compound  space group  method  Drude plasma frequency [eV]  rms Fermi velocity ⟨v_F²⟩^(1/2) [×10⁵ m/s]  bulk resistivity × electron mean free path [×10⁻¹⁶ Ω m²]  lowest free-carrier plasma energy [eV]  largest principal plasma frequency [eV]  resistivity × MFP along the best axis [×10⁻¹⁶ Ω m²]
Sr2PdAg3Sn4  P-4m2  r²SCAN  5.05  7.31  14.8  3.35  5.71  11.8
VGe2  I4/mcm  r²SCAN  3.53  3.80  18.3  3.39  3.59  18.2
Pt2 Si3 Y3  Cmcm  r²SCAN  2.76  4.84  33.1  1.98  3.39  24.0
Ga3 Ir4 Ti1  Pmma  r²SCAN  3.08  3.34  22.4  1.43  3.81  14.3
In1 Ir2 V1  P4/mmm  r²SCAN  4.43  5.19  14.1  4.03  5.13  10.9
Co1 Ge2 Zr3  Pnma  r²SCAN  1.65  1.84  36.7  1.15  2.25  20.9
Ga1 Hf2 Ni9  P4/mmm  r²SCAN  2.28  2.43  32.9  2.04  2.40  29.2
Ga3 Ru1 Y2  R3̄m  r²SCAN  3.93  4.26  14.5  3.54  4.12  13.7